Calculations on valence-band holes in defect chalcopyrite Al₂HgSe₄ with HSE06+SOC yield a largest ratio of power factor to scattering time at 300 K of 20 ×10¹⁰ W/(m K² s), a largest ratio of power factor to scattering time at 600 K of 40 ×10¹⁰ W/(m K² s) and a largest ratio of power factor to scattering time at 900 K of 47 ×10¹⁰ W/(m K² s). Calculations on conduction electrons in lead zirconate titanate 50/50 (space group I4mm) with r2SCAN+SOC yield a largest ratio of power factor to scattering time at 300 K of 14 ×10¹⁰ W/(m K² s), a largest ratio of power factor to scattering time at 600 K of 30 ×10¹⁰ W/(m K² s) and a largest ratio of power factor to scattering time at 900 K of 43 ×10¹⁰ W/(m K² s). Calculations on valence-band holes in Zn₂Cu₂Ca₃As₄ (space group P3̄m1) with r2SCAN+SOC (remark: The undoped crystal's own electrons and holes change the coefficient by 10 μV/K or more up to 10¹⁸ per cm³ at 300 K, up to 10¹⁹ at 600 K and up to 10²⁰ at 900 K, and the second set's often at heavier doping and lower temperature too. Those values hang on the gap, and on giving electrons and holes the same relaxation time. r2SCAN usually makes a gap too narrow. HSE06 gives these bands a gap of 0.61 eV) yield a largest ratio of power factor to scattering time at 300 K of 5.2 ×10¹⁰ W/(m K² s), a largest ratio of power factor to scattering time at 600 K of 13 ×10¹⁰ W/(m K² s) and a largest ratio of power factor to scattering time at 900 K of 18 ×10¹⁰ W/(m K² s). Calculations on valence-band holes in cubic BiAuCa with r2SCAN+SOC (remark: The undoped crystal's own electrons and holes change the coefficient by 10 μV/K or more up to 10²⁰ per cm³ at 300 K, up to 10²⁰ at 600 K and up to 10²⁰ at 900 K, and the second set's often at heavier doping and lower temperature too. Those values, of which some even have their sign reversed, hang on the overlap, and on giving electrons and holes the same relaxation time. r2SCAN can close a real gap. HSE06 gives these bands no gap) yield a largest ratio of power factor to scattering time at 300 K of 0.98 ×10¹⁰ W/(m K² s), a largest ratio of power factor to scattering time at 600 K of 3.7 ×10¹⁰ W/(m K² s) and a largest ratio of power factor to scattering time at 900 K of 6.3 ×10¹⁰ W/(m K² s). Calculations on valence-band holes in SrTe₂ (space group I4/mcm) with HSE06+SOC yield a largest ratio of power factor to scattering time at 300 K of 3.5 ×10¹⁰ W/(m K² s), a largest ratio of power factor to scattering time at 600 K of 9.8 ×10¹⁰ W/(m K² s) and a largest ratio of power factor to scattering time at 900 K of 18 ×10¹⁰ W/(m K² s). With r2SCAN+SOC, we obtain for electrons in CaMgGe (space group P-62m) (remark: The undoped crystal's own electrons and holes change the coefficient by 10 μV/K or more up to 10¹⁸ per cm³ at 300 K, up to 10¹⁹ at 600 K and up to 10¹⁹ at 900 K, and the second set's often at heavier doping and lower temperature too. Those values hang on the gap, and on giving electrons and holes the same relaxation time. r2SCAN usually makes a gap too narrow. HSE06 gives these bands a gap of 0.24 eV) a largest ratio of power factor to scattering time at 300 K of 27 ×10¹⁰ W/(m K² s), a largest ratio of power factor to scattering time at 600 K of 60 ×10¹⁰ W/(m K² s) and a largest ratio of power factor to scattering time at 900 K of 84 ×10¹⁰ W/(m K² s). With r2SCAN+SOC, we obtain for valence-band holes in NaBa₄CuO₁₀C₂ (space group I4̄2m) a largest ratio of power factor to scattering time at 300 K of 7.3 ×10¹⁰ W/(m K² s), a largest ratio of power factor to scattering time at 600 K of 13 ×10¹⁰ W/(m K² s) and a largest ratio of power factor to scattering time at 900 K of 17 ×10¹⁰ W/(m K² s). With HSE06+SOC, we obtain for valence-band holes in Ruddlesden-Popper Zr₂Ba₃S₇ (space group I4/mmm) a largest ratio of power factor to scattering time at 300 K of 9.8 ×10¹⁰ W/(m K² s), a largest ratio of power factor to scattering time at 600 K of 27 ×10¹⁰ W/(m K² s) and a largest ratio of power factor to scattering time at 900 K of 44 ×10¹⁰ W/(m K² s). Calculations on electrons in In3AlSb4 (space group I-42m) with r2SCAN+SOC (remark: The undoped crystal's own electrons and holes change the coefficient by 10 μV/K or more up to 10¹⁸ per cm³ at 900 K, and the second set's often at heavier doping and lower temperature too. Those values hang on the gap, and on giving electrons and holes the same relaxation time. r2SCAN usually makes a gap too narrow. HSE06 gives these bands a gap of 0.64 eV) yield a largest ratio of power factor to scattering time at 300 K of 8.5 ×10¹⁰ W/(m K² s), a largest ratio of power factor to scattering time at 600 K of 30 ×10¹⁰ W/(m K² s) and a largest ratio of power factor to scattering time at 900 K of 57 ×10¹⁰ W/(m K² s). Calculations on conduction electrons in SnGa₅La₃O₁₄ (space group P321) with r2SCAN+SOC yield a largest ratio of power factor to scattering time at 300 K of 2.6 ×10¹⁰ W/(m K² s), a largest ratio of power factor to scattering time at 600 K of 7.2 ×10¹⁰ W/(m K² s) and a largest ratio of power factor to scattering time at 900 K of 12 ×10¹⁰ W/(m K² s). Calculations on electrons in CaBi2HfO6 (space group R3) with HSE06+SOC yield a largest ratio of power factor to scattering time at 300 K of 10 ×10¹⁰ W/(m K² s), a largest ratio of power factor to scattering time at 600 K of 20 ×10¹⁰ W/(m K² s) and a largest ratio of power factor to scattering time at 900 K of 25 ×10¹⁰ W/(m K² s). With r2SCAN+SOC, we obtain for conduction electrons in GaScO₃ (space group P6₃cm) a largest ratio of power factor to scattering time at 300 K of 2.6 ×10¹⁰ W/(m K² s) and a largest ratio of power factor to scattering time at 900 K of 14 ×10¹⁰ W/(m K² s). Calculations on valence-band holes in CaSiTeO₆ (space group P312) with HSE06+SOC (remark: The holes are so heavy that they may hop rather than move in bands, which the calculation assumes) yield a largest ratio of power factor to scattering time at 300 K of 21 ×10¹⁰ W/(m K² s), a largest ratio of power factor to scattering time at 600 K of 25 ×10¹⁰ W/(m K² s) and a largest ratio of power factor to scattering time at 900 K of 24 ×10¹⁰ W/(m K² s). Calculations on electrons in YS2 (space group C2/m) with r2SCAN+SOC yield a largest ratio of power factor to scattering time at 300 K of 8.9 ×10¹⁰ W/(m K² s), a largest ratio of power factor to scattering time at 600 K of 34 ×10¹⁰ W/(m K² s) and a largest ratio of power factor to scattering time at 900 K of 59 ×10¹⁰ W/(m K² s). With r2SCAN+SOC, we obtain for holes in cinnabar (HgS) (space group P3221) a largest ratio of power factor to scattering time at 300 K of 13 ×10¹⁰ W/(m K² s), a largest ratio of power factor to scattering time at 600 K of 29 ×10¹⁰ W/(m K² s) and a largest ratio of power factor to scattering time at 900 K of 42 ×10¹⁰ W/(m K² s). With HSE06+SOC, we obtain for valence-band holes in Mg₂CaSb₂ (space group P3̄m1) a peak τ-scaled power factor σS²/τ at 300 K under the constraint abs(S) ≥ 100 μV K⁻¹ of 3.3 ×10¹⁰ W/(m K² s).